Calculations on tetragonal LaZnPO (space group P4/nmm) with r2SCAN with independent particles and r2SCAN's gap yield an independent-particle electronic dielectric constant of 8.68 and a polarization anisotropy of the absorption onset of 0.60 eV. With r2SCAN+rVV10 with independent particles and HSE06's gap, we obtain for tetragonal Rb2CdF4 (space group I4/mmm) (gap: HSE06, wavelength: 589, thickness: 500) an independent-particle electronic dielectric constant of 2.16. Calculations on monoclinic Cd2Br5(CN) (space group Cm) with r2SCAN+rVV10 with independent particles and HSE06's gap yield an independent-particle electronic dielectric constant of 3.71, a polarization anisotropy of the absorption onset of 2.40 eV, a photovoltaic efficiency limit for an absorber thickness of 500 nm of 3.2 % and an absorption coefficient at 589 nm of 0.00 per μm. With r2SCAN+rVV10 with independent particles and r2SCAN+rVV10's gap, we obtain for cubic RbAu (space group Pm-3m) an independent-particle electronic dielectric constant of 6.74 and a polarization anisotropy of the absorption onset of 0.00 eV. Calculations on cubic Cs2PdBr6 (gap: HSE06, wavelength: 589, thickness: 500) with r2SCAN with independent particles and HSE06's gap yield an independent-particle electronic dielectric constant of 4.71. Calculations on rhombohedral ScCl3 (space group R-3) with r2SCAN+rVV10 with independent particles and HSE06's gap yield an independent-particle electronic dielectric constant of 3.39, a V-number of 28.8, a polarization anisotropy of the absorption onset of 0.00 eV and an absorption coefficient at 589 nm of 0.00 per μm. Calculations on cubic Cs2SeCl6 (space group Fm-3m) with r2SCAN+rVV10 with independent particles and HSE06's gap yield an independent-particle electronic dielectric constant of 4.24, a V-number of 10.9, a polarization anisotropy of the absorption onset of 0.00 eV and an absorption coefficient at 589 nm of 0.00 per μm. With r2SCAN+rVV10 with independent particles and HSE06's gap, we obtain for orthorhombic RbKP3 (space group Fmmm) an independent-particle electronic dielectric constant of 6.09, a polarization anisotropy of the absorption onset of 0.43 eV and an absorption coefficient at 589 nm of 10.07 per μm. Calculations on orthorhombic Ca(N3)2 (space group Ccce) (gap: HSE06, wavelength: 546, thickness: 500) with r2SCAN with independent particles and HSE06's gap yield an independent-particle electronic dielectric constant of 3.66. Calculations on orthorhombic RaSrSi (space group Pnma) (gap: own, wavelength: 589, thickness: 500) with r2SCAN with independent particles and LAK's gap yield an independent-particle electronic dielectric constant of 15.11. With r2SCAN+rVV10 with independent particles and HSE06's gap, we obtain for tetragonal Li2CaTeI2 (space group I4/mmm) an independent-particle electronic dielectric constant of 4.55, a V-number of 15.7, a polarization anisotropy of the absorption onset of 1.77 eV, a photovoltaic efficiency limit for an absorber thickness of 500 nm of 3.0 % and an absorption coefficient at 589 nm of 0.00 per μm. With an independent-particle absorption spectrum (r2SCAN+rVV10, shifted to HSE06's gap), we obtain for rhombohedral Ba2AsI (space group R-3m) an independent-particle electronic dielectric constant of 5.70, a static birefringence Δn (IPA) of 0.011, a long-wavelength refractive index (IPA) of 2.39, a polarization anisotropy of the absorption onset of 0.08 eV and a calculated absorption onset relative to the band gap of 0.02 eV. Calculations on hexagonal W3Se2S4 (space group P-62m) with r2SCAN+rVV10 with independent particles and HSE06's gap yield an independent-particle electronic dielectric constant of 9.91, a polarization anisotropy of the absorption onset of 0.74 eV, a photovoltaic efficiency limit for an absorber thickness of 500 nm of 13.6 % and an absorption coefficient at 589 nm of 0.01 per μm. Calculations on monoclinic LaCuS2 (space group P21/c) (gap: HSE06, wavelength: 589, thickness: 500) with r2SCAN with independent particles and HSE06's gap yield an independent-particle electronic dielectric constant of 7.59. With r2SCAN+rVV10 with independent particles and HSE06's gap, we obtain for hexagonal K2SrP6 (space group P6/mmm) an independent-particle electronic dielectric constant of 6.37, a polarization anisotropy of the absorption onset of 0.12 eV, a photovoltaic efficiency limit for an absorber thickness of 500 nm of 10.7 % and an absorption coefficient at 589 nm of 0.44 per μm. Calculations on SrGaSiH (space group P-3m1) with an independent-particle absorption spectrum (r2SCAN+D3, shifted to HSE06's gap) yield an independent-particle electronic dielectric constant of 13.00, an absorption coefficient at 1310 nm of 2.41 per μm, a polarization anisotropy of the absorption onset of 0.02 eV and a calculated absorption onset relative to the band gap of 0.20 eV. With an independent-particle absorption spectrum (r2SCAN+D4, shifted to HSE06's gap), we obtain for monoclinic ThTe2Br2 (space group C2/m) an independent-particle electronic dielectric constant of 6.92, a static birefringence Δn (IPA) of 0.819, a long-wavelength refractive index (IPA) of 2.63 and a calculated absorption onset relative to the band gap of 0.98 eV. With r2SCAN+rVV10 with independent particles and r2SCAN+rVV10's gap, we obtain for NaInS2 (space group R-3m) an independent-particle electronic dielectric constant of 5.88 and a polarization anisotropy of the absorption onset of 0.14 eV. With PBE with independent particles and HSE06's gap, we obtain for monoclinic ErS2 (space group P21/c) (gap: HSE06, wavelength: 589, thickness: 500) an independent-particle electronic dielectric constant of 9.15. Calculations on rhombohedral ordered SnTe0.5Se0.5 (space group R3m) with r2SCAN with independent particles and G0W0's gap yield an independent-particle electronic dielectric constant of 43.01, a polarization anisotropy of the absorption onset of 0.01 eV and a photovoltaic efficiency limit for an absorber thickness of 500 nm of 0.5 %. Calculations on MgBe2N2 (space group P-3m1) with an independent-particle absorption spectrum (r2SCAN, shifted to HSE06's gap) yield an independent-particle electronic dielectric constant of 4.14, a static birefringence Δn (IPA) of 0.068, a long-wavelength refractive index (IPA) of 2.04, a V-number of 51.9, a polarization anisotropy of the absorption onset of 0.35 eV and a calculated absorption onset relative to the band gap of 1.19 eV. Calculations on orthorhombic KCaTaS4 (space group Pnma) with r2SCAN+rVV10 with independent particles and HSE06's gap yield an independent-particle electronic dielectric constant of 4.19, a V-number of 13.7, a polarization anisotropy of the absorption onset of 0.12 eV and an absorption coefficient at 589 nm of 0.00 per μm. With r2SCAN+D4 with independent particles and r2SCAN+D4's gap, we obtain for monoclinic SbTeI (space group C2/m) an independent-particle electronic dielectric constant of 12.28 and a polarization anisotropy of the absorption onset of 0.16 eV. With r2SCAN with independent particles and HSE06's gap, we obtain for monoclinic Ti4Nb2O13 (space group C2/c) an independent-particle electronic dielectric constant of 5.67, a V-number of 18.4, a polarization anisotropy of the absorption onset of 0.20 eV and an absorption coefficient at 589 nm of 0.00 per μm. With r2SCAN with independent particles and HSE06's gap, we obtain for Li3NbS4 (space group P-43m) an independent-particle electronic dielectric constant of 4.90, a V-number of 10.9, a polarization anisotropy of the absorption onset of 0.00 eV, a photovoltaic efficiency limit for an absorber thickness of 500 nm of 0.9 % and an absorption coefficient at 589 nm of 0.00 per μm. With r2SCAN+U with independent particles and r2SCAN+U's gap, we obtain for monoclinic CrWCl6 (space group P2/m) (gap: own, wavelength: 589, thickness: 500) an independent-particle electronic dielectric constant of 3.13. Calculations on Li2BAsO4 (space group Cc) (gap: HSE06, wavelength: 589, thickness: 500) with r2SCAN with independent particles and HSE06's gap yield an independent-particle electronic dielectric constant of 2.59. With r2SCAN+rVV10 with independent particles and r2SCAN+rVV10's gap, we obtain for orthorhombic BiSI (space group Pnma) an independent-particle electronic dielectric constant of 8.59 and a polarization anisotropy of the absorption onset of 0.26 eV. Calculations on monoclinic Cu2ZrBr6 (space group Cm) with r2SCAN+rVV10 with independent particles and HSE06's gap yield an independent-particle electronic dielectric constant of 4.67, a V-number of 9.1, a polarization anisotropy of the absorption onset of 0.09 eV, a photovoltaic efficiency limit for an absorber thickness of 500 nm of 3.8 % and an absorption coefficient at 589 nm of 0.00 per μm. With an independent-particle absorption spectrum (r2SCAN+D4, shifted to HSE06's gap), we obtain for orthorhombic NbOBr3 (space group Imm2) an independent-particle electronic dielectric constant of 4.82, a V-number of 7.0, a polarization anisotropy of the absorption onset of 0.38 eV and a calculated absorption onset relative to the band gap of 0.10 eV. Calculations on half-Heusler TiPtSn (space group F-43m) with an independent-particle absorption spectrum (r2SCAN, shifted to HSE06's gap) yield an independent-particle electronic dielectric constant of 16.27, a static birefringence Δn (IPA) of 0.000, a long-wavelength refractive index (IPA) of 4.03, a polarization anisotropy of the absorption onset of 0.00 eV and a calculated absorption onset relative to the band gap of 0.87 eV. With r2SCAN with independent particles and HSE06's gap, we obtain for trigonal K34Cd5SiO24 (space group P31m) an independent-particle electronic dielectric constant of 2.99, a V-number of 11.2, a polarization anisotropy of the absorption onset of 0.00 eV, a photovoltaic efficiency limit for an absorber thickness of 500 nm of 4.4 % and an absorption coefficient at 589 nm of 0.00 per μm.